Calculated properties

r2SCAN gives orthorhombic Al4Rh2Sc5 in Pbam a cell volume of 408.3 Å³ and a number of formula units Z of 2.
PBEsol predicts that tetragonal Mn2V in I4/mmm has a conventional cell volume of 66.60 Å³, a number of formula units Z of 2 and a volume per atom of 11.10 Å³.
MS-B86bl gives elpasolite AgCs2SbCl6 a volume of the unit cell (40 atoms) of 1315 Å³ and a volume per atom of 32.87 Å³.
r2SCAN predicts that hexagonal Al3RuNb2 in P63/mmc has a volume of the conventional unit cell of 185.4 Å³ and a number of formula units Z of 2.
PBEsol predicts that Heusler MnCo2Sb in Fm-3m has a unit cell volume of 208.6 Å³ and a number of atoms in the cell of 16.
PBE+U predicts that hexagonal RhEu2Si3 in P6/mmm has a unit cell volume of 264.6 Å³ and a number of formula units Z of 2.
PBEsol gives Cr3Si-type Mo3Si a conventional cell volume (Z = 2) of 114.9 Å³.
r²SCAN+rVV10 gives rhombohedral Na4H2Cl in R-3m a cell volume V (hexagonal axes) of 415.0 Å³ and a number of formula units Z of 3.
PBEsol predicts that trigonal ZnHg2CaS4 in P3m1 has a volume of the conventional unit cell of 198.9 Å³ and a number of atoms in the cell of 8.
r2SCAN predicts that CaIn in Cmmm has a cell volume (8 atoms) of 225.8 Å³ and a volume per atom of 28.23 Å³.
SevenNet-0 (machine-learned potential) predicts that rhombohedral BiZnK2Cs2P in R3m has a unit cell volume (hexagonal axes) of 983.0 Å³ and a number of atoms in the cell of 21.
PBEsol gives orthorhombic SnC3O8 in Cmmm a unit cell volume (24 atoms) of 219.6 Å³ and a volume per atom of 9.150 Å³.